| Compound | Symmetry | Method | Result |
|---|---|---|---|
| Dy2NiAs2 | P63/mmc | DFT (r2SCAN) | cell volume (10 atoms) 204.4 Å³ |
| TiNiP2 | P4/nmm | DFT (r2SCAN) | cell volume (Z = 2) 103.8 Å³ |
| Mn2Pd | Cmcm | DFT (r2SCAN) | cell volume 354.5 Å³; number of atoms in the cell 24 |
| Ag2CdSiS4 | I-42m | PET-MAD-S 1.6 (machine-learned potential) | cell volume 356.7 Å³; number of formula units Z 2 |
| Ge2Sn | P3m1 | PET-MAD-S 1.6 (machine-learned potential) | cell volume 325.5 Å³; number of atoms in the cell 12; volume per atom 27.12 Å³ |
| Na2LiAg3C6 | R32 | DFT (LDA) | cell volume (hexagonal axes, 36 atoms) 644.9 Å³ |
| YScGaN3 | P3m1 | DFT-PBE | cell volume (Z = 1) 71.77 Å³; volume per atom 11.96 Å³ |
| ScGa2YN4 | Pmm2 | DFT (r2SCAN) | cell volume (8 atoms) 110.2 Å³; volume per atom 13.77 Å³ |
| HfTiO4 | P-4m2 | BLYP | cell volume 67.26 Å³; number of atoms in the cell 6; volume per atom 11.21 Å³ |
| ZrPtSe2Te2 | P3m1 | DFT (LDA) | cell volume 140.8 Å³; number of formula units Z 1; volume per atom 23.47 Å³ |
| Y2CSe | R-3m | hybrid DFT (HSE06) | cell volume (hexagonal axes, Z = 3) 240.6 Å³ |
| Mn3Cr2N5 | Cmc21 | r2SCAN+rVV10 | cell volume 447.6 Å³; number of formula units Z 4 |
| TaAsO4 | I-4 | DFT (r2SCAN) | cell volume (48 atoms) 709.9 Å³ |
| Ir8Ni | Immm | DFT (r2SCAN) | cell volume (18 atoms) 249.7 Å³; volume per atom 13.87 Å³ |
| Co10Pt5Ni | Pm | EAM (force field) | cell volume 191.3 Å³; number of formula units Z 1; volume per atom 11.95 Å³ |
| 312 MAX phase Ti3C2Ge | - | DFT (r2SCAN) | cell volume 147.3 Å³; number of atoms in the cell 12 |